r2SCAN predicts that CdCs2SeSO6 (space group R3m) has a volume of the unit cell (hexagonal axes, Z = 3) of 604.1 Å³ and a volume per atom of 18.31 Å³.